DFT results

Task: estimate the r2SCAN + spin-orbit coupling result for KCuAsO4 in I-4.
Answer: orbital moments (spins along c, Cu) 0.096 μB and orbital moments (spins along a, Cu) 0.040 μB

Task: estimate the r2SCAN + spin-orbit coupling result for CrV5O12 in C2.
Answer: orbital moments (spins along [1 0 −3], Cr) -0.029 μB and orbital moments (spins along b, Cr) -0.029 μB

Task: estimate the r2SCAN + spin-orbit coupling result for NbVPt6 in P4/mmm.
Answer: orbital moments (spins along c, V) 0.039 μB and orbital moments (spins along a, V) 0.019 μB

Task: estimate the r2SCAN + spin-orbit coupling result for NiPdAu in Cmcm.
Answer: orbital moments (spins along c, Ni) 0.057 μB and orbital moments (spins along a, Ni) 0.056 μB

Q: What does r2SCAN + spin-orbit coupling give for ordered V3Sn0.5Ge0.5 in Pm-3?
A: The orbital moments (spins along b, V) is -0.006 μB and the orbital moments (spins along c, V) is -0.005 μB.

Q: What does r2SCAN + spin-orbit coupling give for Co6NiPt12 in R-3?
A: The orbital moments (spins along a, Ni) is 0.010 μB.

Task: estimate the r2SCAN + spin-orbit coupling result for Y2CoIr4P3 in P-4m2.
Answer: orbital moments (spins along c, Co) 0.079 μB and orbital moments (spins along a, Co) 0.122 μB

Q: What does r2SCAN + spin-orbit coupling give for Ni4Zn in I4/m?
A: The orbital moments (spins along c, Ni) is 0.036 μB and the orbital moments (spins along a, Ni) is 0.038 μB.

Q: What does r2SCAN + spin-orbit coupling give for BaMnMoO6 in P312?
A: The orbital moments (spins along c, Mo) is -0.003 μB and the orbital moments (spins along [1 −1 0], Mo) is -0.001 μB.

Q: What does r2SCAN + spin-orbit coupling give for CaLa3N4 in Pm-3m?
A: The orbital moments (spins along a, La) is 0.003 μB.

Task: estimate the r2SCAN + spin-orbit coupling result for Heusler Pd2MnGe in Fm-3m.
Answer: orbital moments (spins along a, Pd) 0.009 μB and orbital moments (spins along a, Mn) 0.010 μB

Task: estimate the r2SCAN + spin-orbit coupling result for Cs3MnO3 in P-1.
Answer: orbital moments (spins along [−0.45 0.80 1], Mn) -0.024 μB

Task: estimate the r2SCAN + spin-orbit coupling result for V6CrGa in Amm2.
Answer: orbital moments (spins along c, Cr) -0.008 μB and orbital moments (spins along b, Cr) -0.007 μB

Task: estimate the r2SCAN + spin-orbit coupling result for RhPtCu2 in R-3m.
Answer: orbital moments (spins along c, Pt) 0.007 μB and orbital moments (spins along a, Pt) 0.010 μB

Q: What does r2SCAN + spin-orbit coupling give for CoNi6Cu2 in P-6m2?
A: The orbital moments (spins along c, Co) is 0.067 μB and the orbital moments (spins along a, Co) is 0.066 μB.

Task: estimate the r2SCAN + spin-orbit coupling result for KMnTe2 in I-4m2.
Answer: orbital moments (spins along a, Mn) 0.044 μB

Task: estimate the r2SCAN + spin-orbit coupling result for BaRhIrCu in R3m.
Answer: orbital moments (spins along c, Cu) -0.004 μB, orbital moments (spins along a, Rh) 0.044 μB and orbital moments (spins along a, Cu) -0.002 μB

Task: estimate the r2SCAN + spin-orbit coupling result for V2CrCo in P4/mmm.
Answer: orbital moments (spins along c, V) -0.005 μB, orbital moments (spins along c, Co) 0.028 μB, orbital moments (spins along a, V) -0.004 μB, orbital moments (spins along a, Cr) -0.005 μB and orbital moments (spins along a, Co) 0.031 μB

Task: estimate the r2SCAN + spin-orbit coupling result for VRhIrPt in Pmmm.
Answer: orbital moments (spins along a, V) 0.007 μB

Task: estimate the r2SCAN + spin-orbit coupling result for Hf3VP4 in P3m1.
Answer: orbital moments (spins along a, V) -0.018 μB

Task: estimate the r2SCAN + spin-orbit coupling result for LaCrWO6 in P-31c.
Answer: orbital moments (spins along c, W) -0.010 μB, orbital moments (spins along [1 −1 0], Cr) -0.026 μB and orbital moments (spins along [1 −1 0], W) -0.006 μB

Q: What does r2SCAN + spin-orbit coupling give for LaScNi10 in Pmmm?
A: The orbital moments (spins along a, Sc) is -0.003 μB and the orbital moments (spins along b, Sc) is -0.003 μB.

Q: What does r2SCAN + spin-orbit coupling give for LaCo5Zn7 in Imm2?
A: The orbital moments (spins along a, La) is -0.004 μB.

Q: What does r2SCAN + spin-orbit coupling give for TiVCoAl in F-43m?
A: The orbital moments (spins along a, V) is -0.008 μB and the orbital moments (spins along a, Co) is 0.005 μB.